First-principles data

Task: estimate the r²SCAN result for a neutral O vacancy in Sr4AlTaO8 (Cmmm) (site 4i at 0 0.16 0, O-rich).
Answer: ΔE_f without atomic relaxation 6.84 eV and change in total magnetic moment 0.0 Bohr magnetons

Task: estimate the r²SCAN result for Sc₄MgPd₅ (001) (P4/mmm) (top layer Mg, then Pd).
Answer: work function φ 3.25 eV

Q: What does r²SCAN with HSE06 band edges give for YPb₃/F-terminated diamond(111) (remark: this method failed its lab check)?
A: The barrier height Φ_Bn is 0.30 eV and the barrier height Φ_Bp is 5.00 eV.

Q: What does HSE give for MgHg3SeTe3 (R3m)?
A: The calculated band gap is 0.17 eV.

Task: estimate the r²SCAN+rVV10 result for the (11-1) surface of Cd(C6H4N5)2·2H2O (P21/c).
Answer: surface χ (semilocal DFT) 3.61 eV and surface ionization potential (semilocal DFT) 7.18 eV

Task: estimate the r²SCAN result for Sr₂ZnGeSi₂ (P6₃/mmc).
Answer: average interband ε₂ between 800 and 2500 nm 15

Q: What does r²SCAN give for Mn₂PtAl (I4̄m2)?
A: The mean Bader atomic volume of manganese is 12.1 Å³, the mean Bader atomic volume of platinum is 25.3 Å³ and the mean Bader atomic volume of aluminum is 7.8 Å³.

Task: estimate the r²SCAN result for BeInAlSe4 (I-4).
Answer: calculated band gap 2.08 eV